Crystal	Symmetry	Case	Method	Remark	Result
Ca3Co4Ge4	#217	-	r²SCAN	-	density of states at the Fermi energy 0.52 per eV per atom
SnTa2O6	C2/c	N on O's site, site 8f at 0.22 0.06 0.35, in the growth that favours it most	r²SCAN with HSE06 band edges	further charges may be stable	ΔEf(q = 0) with the Fermi energy at the VBM 2.36 eV; ΔEf(q = -1) with the Fermi energy at the VBM 2.93 eV
SmRh	#221	-	r²SCAN	-	modulus of elasticity in shear 23.6 GPa; E 66.1 GPa; Poisson's ratio 0.40; D_calc 10 g/cc; inverse volume compressibility 110 GPa; Ranganathan–Ostoja-Starzewski anisotropy index 0.14
Hf4Fe2In5	#10	-	r²SCAN	-	magnetization M 0.16 μB/atom
Cu6InO8Cl	#225	-	r²SCAN	-	electric field gradient Vzz at O -8.72 ×10²¹ V/m²; EFG asymmetry parameter η at the O site 0.06; size of the O NMR quadrupolar coupling CQ 5.40 MHz; maximum oxygen nuclear quadrupole resonance (NQR) frequency 1.62 MHz
Mg3PdPt2	Cmmm	-	r²SCAN	-	Pd 4d PDOS per atom integrated over occupied states 9.6; Pd 4d-band center vs. EF (occupied states) -3.27 eV; Pt 5d PDOS per atom integrated over occupied states 9.4; Pt 5d-band center vs. EF (occupied states) -3.31 eV
FrCs4HBr4	#87	-1.5% uniaxial strain along [100]	PET-MAD-S 1.6 (machine-learned potential)	-	total energy per atom referenced to zero strain 0.321 meV per atom; uniaxial stress (+ tensile, − compressive) -0.195 GPa
Mn2TaAl	#123	-	r²SCAN	-	magnetic moment at the Mn site 3.03 μ_B; magnetic moment at the Ta site -0.77 μ_B; magnetic moment at the Al site -0.14 μ_B